First-principles data

r2SCAN predicts that InAuCu$_{2}$Sn$_{8}$ intermetallic (space group #139) has a min. optical phonon freq. at Γ (imag. as negative) of 36.23 cm-1.
r2SCAN gives Hf$_{3}$Cu$_{4}$Ga$_{4}$ intermetallic (space group #71) an ε$_{2}$ at 3 eV excluding the intraband (Drude) term of 12 and an ε$_{2}$ at 5 eV excluding the intraband (Drude) term of 12.
r2SCAN with spin–orbit coupling gives holes in alpha-hafnium nitride bromide a (S²σ/τ)_max at T = 300 K of 6.6 ×10¹⁰ W/(m K² s), a (S²σ/τ)_max at T = 600 K of 13 ×10¹⁰ W/(m K² s) and a (S²σ/τ)_max at T = 900 K of 19 ×10¹⁰ W/(m K² s).
r2SCAN+U predicts that SrCa$_{3}$Mn$_{4}$O$_{12}$ (strontium calcium manganese oxide) (space group #6) has a modulus of rigidity (G) of 111 GPa, an elastic modulus (E) of 279 GPa, a Poisson's coefficient ν of 0.26, a crystal density of 4.90 g cm⁻³, a bulk modulus of elasticity of 191 GPa and a universal anisotropic index of 0.03.
r2SCAN gives Mg2Co3 (space group C2/m) an interstitial electron count per f.u. of 0.03.
r2SCAN+rVV10 predicts that ZrTiNi2Ge4 (space group P4mm) (at 20 GPa) has a mean atomic volume of 14 A^3/atom.
r2SCAN+rVV10 predicts that C$_{15}$H$_{12}$N$_{2}$O$_{3}$ (space group #4) has a hull distance of 315 meV/atom, a cohesive energy E$_{c}$ of 5.14 eV per atom and a crystal density of 1.40 g cm⁻³.
HSE06 predicts that PtSeTe (space group #164) has a calculated VBM–CBM gap of 0.0 eV.
HSE06 predicts that AcO8Pa3 (space group R-3m) has a calculated band gap in one spin channel of 5.55 eV.
QSGW with the vertex predicts that GaOF (space group #92) has a fundamental gap from vertex-corrected quasiparticle self-consistent GW of 7.36 eV and a lowest direct QP bandgap (QSGW incl. vertex correction) of 7.36 eV.
PBE0 gives a nearest-neighbor Ga$_{\mathrm{Sn}}$–Ga$_{\mathrm{Sn}}$ pair in rutile stannic oxide (remark: the host may rearrange around Ga_Sn–Ga_Sn(+1)) an association energy (Ga$_{\mathrm{Sn}}$[0] + Ga$_{\mathrm{Sn}}$[+] → (Ga$_{\mathrm{Sn}}$–Ga$_{\mathrm{Sn}}$)[+], positive means attraction) of 0.28 eV.
r2SCAN+rVV10 gives Ti$_{2}$PTe$_{2}$ (space group #166) a reflectance dip wavelength of 580 nm and a reflectivity at the dip of 45 %.
PBEsol gives Na substituting for Sn in SnS2 (space group I41/amd) (1 in 8) (remark: doubtful: the k-mesh, or the interpolation on it, may be too coarse) a total magnetic moment per cell of 0.333 Bohr magnetons and a max. atomic spin moment m$_{s}$ of 0.076 Bohr magnetons.
r2SCAN+rVV10 with HSE06 band edges gives S$_{\mathrm{Bi}}$ in bismuth tetrathiophosphate (BiPS$_{4}$) (space group #73) (8e site, x = 0, y = 0.25, z = 0.11, in the growth limit that most favours the defect) (remark: further charges may be stable) a formation energy in the +1 charge state with the Fermi level at the valence band maximum of 0.53 eV and a formation energy in the -1 charge state with the Fermi level at the valence band maximum of 1.86 eV.
r2SCAN gives the Te 3d core level of ZnInAsTe (space group #160) (reference: NiTe2, in space group 164) a VBM-referenced binding energy (BE) of 572.39 eV, a core-level shift (CLS) of -0.23 eV, an initial-state shift of -1.12 eV and a final-state screening contribution to the chemical shift of 0.89 eV.
r2SCAN predicts that strontium selenite (SrSeO$_{3}$) (space group #62) has a Fröhlich α (electrons) of 7.03, an α$_{h}$ of 8.19 and an effective LO phonon energy ħω_LO of 38 meV.
r2SCAN gives YPdPt$_{2}$Ga$_{2}$ intermetallic (space group #164) an ε′(633 nm) of -5.8 and an imaginary relative permittivity (2nk) at 633 nm of 13.
LDA gives neutral V$_{\mathrm{Sc}}$ (site 4 of 5) in YSc$_{5}$InN$_{7}$ (yttrium scandium indium nitride) (space group #160) (42-atom host supercell, chemical potentials taken from the elemental phases) (remark: doubtful: it includes the strain energy of another functional's geometry) an E$_{form}$ of 10.0 eV.
r2SCAN predicts that YMgScS$_{4}$ (yttrium magnesium scandium sulfide) (space group #74) has a m$_{h}$* along a of 0.95 m0, an effective hole mass along the crystallographic c axis of 1.2 m0 and a hole effective mass along b of 1.5 m0.
r2SCAN predicts that ordered Ba$_{0.75}$Sr$_{0.25}$B$_{6}$ (space group #123) has a R(450 nm) of 31 %, a R(550 nm) of 32 %, a R(633 nm) of 32 % and a R(650 nm) of 31 %.
r2SCAN gives Ba2MgPt2In3 (space group Cm) a bulk elastic modulus of 46 GPa.
r2SCAN predicts that Rh$_{3}$As$_{2}$ (rhodium arsenide) (space group #115) has a calculated VBM–CBM gap of 0.0 eV.
r2SCAN gives Nb$_{3}$GaC (niobium gallium carbide) (space group #63) a superconducting transition temperature for μ* = 0.10 of 2.9 K and a superconducting transition temperature for μ* = 0.16 of 0.95 K.
r2SCAN predicts that Ga8Al (space group I4/mmm) has a partial DOS of Ga 4s states at E$_{F}$ per eV and Ga atom of 0.097, a partial DOS of Ga 4p states at E$_{F}$ per eV and Ga atom of 0.25 and a partial DOS of Al 3p states at E$_{F}$ per eV and Al atom of 0.23.